First-principles data

TiCoRuSn in F-43m | r2SCAN + SOC | m_orb(Co) for M ∥ c: 0.044 Bohr magnetons | Co orbital magnetic moment (spin quantization axis along a): 0.043 Bohr magnetons
SrNi2P4 in I4/mmm, no. 139 | r2SCAN | ratio of absorption cross-section to particle volume for a small sphere suspended in water at wavelengths of 400 to 700 nm: 15 μm²/μm³ | ratio of absorption cross-section to particle volume for a small sphere suspended in water at wavelengths of 700 to 1350 nm: 8.6 μm²/μm³
FrV(SO4)2 in P-3, no. 147 | r2SCAN+U | hole eff. mass (ab plane): 3.8 m_e
amorphous Sb24Te76 | r2SCAN+rVV10 (remark: a learned potential made the glass) | mass density ρ_m: 5.880 g/cm^3 | Young's modulus (Y): 20.407 GPa | per-atom formation energy: 0.050 eV/atom
SrNiIn4 in Cmcm, no. 63 | r2SCAN | F_vib including zero-point energy at 50 K: 19 meV per atom | F_vib including zero-point energy at 100 K: 12 meV per atom | F_vib including zero-point energy at 200 K: -16 meV per atom | F_vib including zero-point energy at 298 K: -56 meV per atom | F_vib including zero-point energy at 600 K: -223 meV per atom | F_vib including zero-point energy at 1000 K: -504 meV per atom
BaMn2Bi2 in I4/mmm, at 0.5 GPa | PBEsol | average volume per atom: 26.9 Å3/atom
CaIrSn in P4/nmm | r2SCAN+rVV10 | ⟨q_Bader⟩(Ca): 1.36 e | ⟨q_Bader⟩(Ir): -1.15 e | ⟨q_Bader⟩(Sn): -0.21 e
Ba2Mg3F10 in C2/m, no. 12, fluorine self-interstitial (F_i) | r2SCAN with HSE06 band edges | emission FWHM at 300 K for electron capture in charge state 0: 0.88 eV